According to DFT (r2SCAN), LaTc$_{4}$Ge$_{2}$ (Cmmm) has a n(La 5d) per atom summed over filled states of 2.2, an occupied La 5d band centre relative to E$_{F}$ of -2.41 eV, a n(La 4f) per atom summed over filled states of 0.2, an occupied La 4f band centre relative to E$_{F}$ of -1.50 eV, a n(Tc 4d) per atom summed over filled states of 6.0 and an occupied Tc 4d band centre relative to E$_{F}$ of -2.64 eV.